Calculated properties

r²SCAN gives intermetallic MnNiRhSn (I-4m2, #119) a Sn 5s electron count per atom (filled states) of 1.4, an occupied Sn 5s band centre relative to EF of -8.85 eV, a Sn 5p electron count per atom (filled states) of 3.1 and an occupied Sn 5p band centre relative to EF of -4.32 eV. r2SCAN+rVV10 predicts that C26H32Cl4N4O2Pt (P-1, #2) has a C 2p electron count per atom (filled states) of 2.8, a VBM-referenced center of mass of the occupied C 2p partial DOS of -4.62 eV, an O 2p electron count per atom (filled states) of 3.8, a VBM-referenced center of mass of the occupied O 2p partial DOS of -6.22 eV, a Cl 3p electron count per atom (filled states) of 5.4 and a VBM-referenced center of mass of the occupied Cl 3p partial DOS of -2.12 eV. r2SCAN+rVV10 gives chalcopyrite CdSnSb2 a Cd 4d electron count per atom (filled states) of 10, an occupied Cd 4d band centre relative to EF of -8.91 eV, a Sn 5s electron count per atom (filled states) of 1.4, an occupied Sn 5s band centre relative to EF of -8.11 eV, a Sn 5p electron count per atom (filled states) of 2.4 and a Sb 5s electron count per atom (filled states) of 1.7. r²SCAN predicts that thorium tin carbide (Th3SnC) (Cmcm, #63) has a Sn 5p electron count per atom (filled states) of 2.8, an occupied Sn 5p band centre relative to EF of -2.05 eV, a C 2p electron count per atom (filled states) of 3.0 and an occupied C 2p band centre relative to EF of -2.40 eV.